Bi4CuCoO8 (P-1) | r²SCAN+U | conventional cell volume (14 atoms) 203.3 Å³
carbon disulphide (No. 64) | rVV10 | conventional cell volume (12 atoms) 297.3 Å³
CoZrAs (No. 129) | HSE06 | conventional cell volume (Z = 2) 104.3 Å³ | volume per atom 17.38 Å³
Cu2Au13 (No. 2) | r2SCAN | conventional cell volume (15 atoms) 252.6 Å³
Hg2Cu2O5 (No. 33) | r²SCAN+rVV10 | conventional cell volume 444.6 Å³ | number of formula units Z 4
NbTaCuSb3 (No. 24) | PET-OMat-S (machine-learned potential) | conventional cell volume (Z = 4) 482.2 Å³
GaAlSc2N4 (No. 12) | vdW-DF3-opt2 | conventional cell volume (16 atoms) 162.3 Å³
SnPb2S3 (No. 71) | PET-MAD-S 1.6 (machine-learned potential) | conventional cell volume (12 atoms) 313.5 Å³
Zn2AsI (No. 156) | PET-OMat-S (machine-learned potential) | conventional cell volume 98.62 Å³ | number of formula units Z 1
Au5PtLi2 (No. 139) | r2SCAN | conventional cell volume (16 atoms) 254.6 Å³
AlGa2P2As (No. 69) | r2SCAN | conventional cell volume (Z = 4) 413.6 Å³ | volume per atom 17.23 Å³
VNb2TaP4 (No. 8) | SevenNet-l3i5 (machine-learned potential) | conventional cell volume (16 atoms) 248.1 Å³